Computed values

GeSi (#166) by r²SCAN -> unit cell volume (hexagonal axes) 256.7 Å³, number of formula units Z 6
LaSc(BO₃)₂ (#148) by HSE -> unit cell volume (hexagonal axes) 354.0 Å³, number of atoms in the cell 30, volume per atom 11.80 Å³
La₄S₄TeSe (#12) by AM05 -> unit-cell volume 682.6 Å³, number of atoms in the cell 20
Ba₆Sn₃AlIn₂ (#8) by PET-OMat-S (machine-learned potential) -> conventional cell volume 1101 Å³, number of formula units Z 2
Rb₃O₄F (#139) by r²SCAN -> unit cell volume (Z = 2) 323.8 Å³, volume per atom 20.24 Å³
rock salt TiC (#225) by GGA-PBEsol -> cell volume 79.20 Å³, number of atoms in the cell 8
RbAuF₂ (#166) by r²SCAN -> volume of the unit cell (hexagonal axes, 12 atoms) 310.1 Å³, volume per atom 25.84 Å³
Ag2In (C2/c) by HSE -> volume of the unit cell (12 atoms) 231.0 Å³, volume per atom 19.25 Å³
Sc(OH)2Cl (P21/m) by r2SCAN+rVV10 -> cell volume V 124.2 Å³, number of formula units Z 2, volume per atom 10.35 Å³
BaSrZn4In2Ga2 (Amm2) by GGA-PBEsol -> conventional cell volume 445.9 Å³, number of formula units Z 2, volume per atom 22.30 Å³
Sr3YInO6 (R-3c) by r²SCAN -> unit cell volume (hexagonal axes, Z = 6) 1001 Å³
Cd₃ZnS₂Te₂ (#156) by Stillinger-Weber (force field) -> unit cell volume 222.3 Å³, number of formula units Z 1
B3GaP4 (P3m1) by GGA-PBEsol -> conventional cell volume (Z = 1) 106.9 Å³, volume per atom 13.36 Å³
chalcopyrite ZnGeSb₂ (#122) by HSE -> cell volume 456.1 Å³, number of formula units Z 4
K2Fe2Cl7 (Imma) by r2SCAN+U+rVV10 -> volume of the unit cell 1118 Å³, number of formula units Z 4
ScZn₃InO₆ (#160) by GGA-PBEsol -> volume of the unit cell (hexagonal axes, Z = 3) 407.2 Å³, volume per atom 12.34 Å³
GaBr₃ (#14) by GGA-PBEsol -> volume of the conventional unit cell (Z = 4) 546.9 Å³
TiNb₁₄Ir (#65) by r²SCAN -> unit-cell volume 563.8 Å³, number of atoms in the cell 32
AgTe (#62) by vdW-DF2 (remark: it relaxed far from the starting structure) -> volume of the conventional unit cell 1019 Å³, number of formula units Z 16
Hg₈Bi (#2) by r2SCAN+rVV10 -> volume of the conventional unit cell (9 atoms) 237.6 Å³
Rb2KAs (P63/mmc) by MACE-MPA-0 (machine-learned potential) -> unit cell volume 331.3 Å³, number of formula units Z 2
NdRu₃B₂ (#191) by r²SCAN -> unit cell volume (Z = 1) 80.46 Å³, volume per atom 13.41 Å³
La₃LuSe₆ (#58) by optB86b-vdW -> unit cell volume 1075 Å³, number of atoms in the cell 40
NiGa₃O₃ (#164) by r²SCAN -> conventional cell volume 181.4 Å³, number of atoms in the cell 14
HfTiO₄ (#7) by PET-OMat-S (machine-learned potential) -> unit cell volume (12 atoms) 132.3 Å³, volume per atom 11.03 Å³
SnS (#221) by GGA-PBE -> volume of the unit cell 44.66 Å³, number of atoms in the cell 2
YbPd₅Al₂ (#139) by SevenNet-0 (machine-learned potential) -> cell volume V (Z = 2) 255.8 Å³
Ti4RuPd (P4/mmm) by r²SCAN -> unit cell volume 93.21 Å³, number of formula units Z 1
CoNi₃B₂ (#42) by PET-OMat-S (machine-learned potential) -> cell volume 208.5 Å³, number of atoms in the cell 24, volume per atom 8.687 Å³
BaSrSc₄In₂Ga₂ (#38) by HISS -> unit cell volume 569.7 Å³, number of formula units Z 2
Ti2Al3 (Fmmm) by r²SCAN -> conventional cell volume 320.8 Å³, number of atoms in the cell 20
LuZr₄Tl₃ (#140) by r²SCAN -> conventional cell volume 756.2 Å³, number of atoms in the cell 32